Computed values

Task: estimate the DFT-r2SCAN result for Zr3MoN6 (space group Cmc21).
Answer: cell volume 497.2 Å³, number of atoms in the cell 40 and volume per atom 12.43 Å³

Q: What does r2SCAN+U give for NiIn3O6 (space group P-1)?
A: The unit cell volume is 721.2 Å³ and the number of formula units Z is 6.

Task: estimate the revTPSS result for Sr2AgZn (space group Fm-3m).
Answer: cell volume 459.8 Å³ and number of atoms in the cell 16

Q: What does DFT-r2SCAN give for YCu3O6 (space group P6/mmm)?
A: The volume of the conventional unit cell is 275.2 Å³ and the number of atoms in the cell is 20.

Q: What does DFT (LDA) give for ZrTi2Cd2Sn2 (space group Fmmm)?
A: The volume of the conventional unit cell is 540.4 Å³ and the number of formula units Z is 4.

Task: estimate the DFT-r2SCAN result for SrYZr2N4 (space group R-3m).
Answer: unit-cell volume (hexagonal axes, Z = 3) 331.9 Å³

Task: estimate the PET-OMat-S (machine-learned potential) result for Ni6GeSi (space group P4/mmm).
Answer: volume of the conventional unit cell 88.24 Å³ and number of atoms in the cell 8

Task: estimate the r2SCAN0 result for full-Heusler Ru2TiSn.
Answer: cell volume V (Z = 4) 238.7 Å³

Q: What does HSE03 give for SrMg2P2 (space group I4/mmm)?
A: The unit cell volume (10 atoms) is 225.7 Å³.

Task: estimate the DFT-PBE result for Sr2HfSnO6 (space group I4/m).
Answer: volume of the conventional unit cell (Z = 2) 276.9 Å³

Q: What does DFT-HSE06 give for Mg2PH (space group R-3m)?
A: The unit cell volume (hexagonal axes) is 173.1 Å³ and the number of formula units Z is 3.

Task: estimate the DFT-r2SCAN result for Cu4InSn (space group F-43m).
Answer: cell volume V 360.4 Å³ and number of formula units Z 4

Task: estimate the DFT-r2SCAN result for Ag2S (space group P212121).
Answer: cell volume V 219.5 Å³ and number of atoms in the cell 12

Task: estimate the DFT-PBEsol result for Cd2AuGaSe4 (space group I-42m).
Answer: unit cell volume (Z = 2) 418.2 Å³

Task: estimate the SevenNet-l3i5 (machine-learned potential) result for HfGeO4 (space group P-4m2).
Answer: conventional cell volume (6 atoms) 65.04 Å³ and volume per atom 10.84 Å³

Q: What does DFT-r2SCAN give for CTGS (space group P321)?
A: The unit cell volume (23 atoms) is 283.1 Å³.

Q: What does DFT-r2SCAN give for Li2CrN2 (space group P-3m1)?
A: The conventional cell volume is 41.65 Å³, the number of atoms in the cell is 5 and the volume per atom is 8.330 Å³.

Q: What does DFT (LDA) give for TaRh2Ni (space group P4/mmm)?
A: The unit cell volume is 53.09 Å³ and the number of formula units Z is 1.

Q: What does PET-OMAD-S (machine-learned potential) give for SnSi3 (space group P-6m2)?
A: The volume of the conventional unit cell is 186.0 Å³ and the number of formula units Z is 2.

Q: What does MACE-MPA-0 (machine-learned potential) give for double perovskite barium nickel tungstate?
A: The cell volume V is 552.2 Å³, the number of atoms in the cell is 40 and the volume per atom is 13.81 Å³.

Task: estimate the DFT-PBEsol result for ZrNbC (space group P-62m).
Answer: unit cell volume (Z = 3) 124.2 Å³

Q: What does AM05 give for Cs2O (space group R-3m)?
A: The cell volume V (hexagonal axes) is 331.5 Å³, the number of atoms in the cell is 9 and the volume per atom is 36.83 Å³.

Q: What does DFT-r2SCAN give for SnTaO3 (space group C2)?
A: The conventional cell volume is 334.0 Å³ and the number of atoms in the cell is 20.

Q: What does r2SCAN+rVV10 give for Mn2TiO6 (space group Pm)?
A: The volume of the conventional unit cell is 179.8 Å³ and the number of atoms in the cell is 18.